DFT results

Within r2SCAN+U+rVV10, Cl8CuFe2 (#12) is found to have a Neel temperature of 82 K, a mean field temperature of 184 K, a Curie Weiss temperature of -96 K, a magnon bandwidth of 125 meV, a fastest magnon speed of 4.9 km/s and a slowest magnon speed of 1.6 km/s.
Within r2SCAN+U, Ca2O6WZr (#14) is found to have a mean Bader basin volume (Ca) of 11.7 Å³, a mean Bader basin volume (Zr) of 9.9 Å³, a mean Bader basin volume (W) of 11.0 Å³ and a mean Bader basin volume (O) of 13.5 Å³.
A nearest-neighbor N(Se)–Va(Zn) pair in zinc selenide (ZnSe) was studied in hybrid DFT (HSE06) (remark: the host may rearrange around N_Se–v_Zn(0); N_Se–v_Zn can rearrange into a lower defect), where its metastable transition level above valence band (0/-1) equals 0.72 eV and its metastable transition level below conduction band (0/-1) equals 1.69 eV.
Fm-3m Co2MnSi(110) on P4mm BaTiO3(110) was studied in r2SCAN+rVV10 (remark: this method failed a lab check: work of separation), where its work of separation equals 1.35 J/m².